Within SevenNet-0 (machine-learned potential), Li2CSe3 [C2/m] is found to have a conventional cell volume of 537.7 Å³ and a number of formula units Z of 4. W [No. 229] was studied in r2SCAN+rVV10, where its unit-cell volume (2 atoms) equals 31.58 Å³ and its volume per atom equals 15.79 Å³. CoB [No. 62] was studied in DFT-LDA, where its unit-cell volume (8 atoms) equals 58.64 Å³. TlCu3Se2 [No. 12] was studied in DFT (r2SCAN), where its unit cell volume equals 472.3 Å³ and its number of atoms in the cell equals 24. CdAl2B6 [No. 191] was studied in AM05, where its unit-cell volume equals 83.44 Å³, its number of formula units Z equals 1 and its volume per atom equals 9.271 Å³. Within DFT (PBE), Sr3Co4Al4 [No. 217] is found to have a unit-cell volume (22 atoms) of 438.5 Å³. Within hybrid DFT (HSE06), Pd5PtC2 [No. 5] is found to have a conventional cell volume of 209.6 Å³ and a number of atoms in the cell of 16. Within DFT (r2SCAN), LaAgSn2 [No. 123] is found to have a volume of the unit cell of 103.7 Å³ and a number of atoms in the cell of 4. Within DFT (PBEsol), LaNiGa [No. 12] is found to have a unit cell volume (12 atoms) of 234.4 Å³. Within DFT (r2SCAN), Ru5InSi4 [No. 123] is found to have a unit cell volume (10 atoms) of 131.9 Å³. YSi2 [P6/mmm] was studied in DFT (PBEsol), where its volume of the conventional unit cell (3 atoms) equals 55.77 Å³. Within MACE-MPA-0 (machine-learned potential), In4BAs4Sb [R3m] is found to have a unit-cell volume (hexagonal axes, 30 atoms) of 835.1 Å³.